Formula; Symmetry; Functional; Remark; Linear EO (Pockels) coefficient r33 [pm/V]; Linear EO (Pockels) coefficient r51 [pm/V]; Linear EO (Pockels) coefficient r13 [pm/V]; Linear EO (Pockels) coefficient r23 [pm/V]; Linear EO (Pockels) coefficient r42 [pm/V]
GeRuS; Pmn2₁; DFT (r2SCAN); signs depend on the cell's orientation; 4.59; 2.49; 1.90; 0.92; 0.60